First-principles data

Calculations on Cs4Li4Cu2Ga2Se5S3 (space group C2) with r²SCAN yield a unit cell volume of 1999 Å³, a number of atoms in the cell of 80 and a volume per atom of 24.99 Å³. With PBE, we obtain for PtNiGe (space group Amm2, orthorhombic) a volume of the conventional unit cell (18 atoms) of 254.5 Å³ and a volume per atom of 14.14 Å³. Calculations on ScCuSe2 (space group P-3m1, trigonal) with MACE-MPA-0+D3(BJ) (machine-learned potential) yield a unit cell volume (4 atoms) of 75.04 Å³ and a volume per atom of 18.76 Å³. With PET-MAD-S 1.6 (machine-learned potential), we obtain for RaSrSTe (space group R3m) a unit-cell volume (hexagonal axes) of 438.1 Å³, a number of formula units Z of 3 and a volume per atom of 36.51 Å³. With Stillinger-Weber (force field), we obtain for Cd2SSe (space group P63mc, hexagonal) a unit cell volume of 209.8 Å³ and a number of atoms in the cell of 8. With GFN1-xTB (tight binding), we obtain for GeSi9 (space group I-4, tetragonal) a unit cell volume of 444.5 Å³ and a number of atoms in the cell of 20. With PET-OMat-S (machine-learned potential), we obtain for Zn4Hg2S5Se (space group P3m1, trigonal) a conventional cell volume of 274.3 Å³ and a number of atoms in the cell of 12. Calculations on LiBa8Zn7As8F8 (space group I-4m2, tetragonal) with r2SCANh yield a unit cell volume of 1373 Å³ and a number of formula units Z of 2. Calculations on Y7NiPd2H (space group Cmc21, orthorhombic) with r²SCAN yield a unit cell volume of 1064 Å³, a number of atoms in the cell of 44 and a volume per atom of 24.19 Å³. With PET-MAD-S 1.6 (machine-learned potential), we obtain for Sc5InN6 (space group P4/mmm, tetragonal) a cell volume of 138.0 Å³ and a number of formula units Z of 1. Calculations on NbMoCu2Al4 (space group C222, orthorhombic) with r²SCAN yield a unit cell volume (48 atoms) of 700.1 Å³. With optB88-vdW, we obtain for Ba4Rh2AgAuN2 (space group I4/mmm, tetragonal) a unit cell volume (20 atoms) of 518.3 Å³ and a volume per atom of 25.91 Å³. Calculations on YPb3 (space group Pm-3m, cubic) with r²SCAN yield a cell volume V (Z = 1) of 114.9 Å³. Calculations on ScTaO4 (space group Cmmm) with WC yield a unit cell volume (12 atoms) of 141.8 Å³. Calculations on rhombohedral Sb2Se3 (space group R-3m) with r2SCAN+rVV10 yield a volume of the unit cell (hexagonal axes, Z = 3) of 407.7 Å³ and a volume per atom of 27.18 Å³. With PBEsol, we obtain for BiNbO4 (bismuth orthoniobate) (space group Cmmm, orthorhombic) a cell volume of 167.5 Å³, a number of atoms in the cell of 12 and a volume per atom of 13.96 Å³. Calculations on Mg7Ga (space group P-6m2, hexagonal) with SCAN yield a unit cell volume (8 atoms) of 170.7 Å³ and a volume per atom of 21.33 Å³. With r2SCAN+U+rVV10, we obtain for CuCoO(AsO4) (space group P-1, triclinic) a unit cell volume (32 atoms) of 336.6 Å³ and a volume per atom of 10.52 Å³. With MACE-MPA-0 (machine-learned potential), we obtain for CuAlS2 (copper aluminium disulphide) (space group R3m, rhombohedral) a unit-cell volume (hexagonal axes) of 235.0 Å³, a number of atoms in the cell of 12 and a volume per atom of 19.59 Å³. Calculations on TiZr3SiGe (space group P-6m2, hexagonal) with MACE-MPA-0 (machine-learned potential) yield a unit cell volume (6 atoms) of 109.1 Å³ and a volume per atom of 18.18 Å³. Calculations on AlIn3N4 (space group Pm-3m, cubic) with HSE06 yield a unit cell volume of 92.95 Å³ and a number of formula units Z of 1. With r²SCAN, we obtain for CdHfO3 (cadmium hafnate) (space group R-3, rhombohedral) a unit cell volume (hexagonal axes) of 394.2 Å³ and a number of atoms in the cell of 30. Calculations on Sr2Cu4GeSb3 (space group P-4m2, tetragonal) with r²SCAN yield a unit cell volume (10 atoms) of 213.5 Å³ and a volume per atom of 21.35 Å³. Calculations on MgCd2ZnTe4 (space group Pmm2, orthorhombic) with PET-MAD-S 1.6 (machine-learned potential) yield a conventional cell volume of 264.2 Å³ and a number of formula units Z of 1.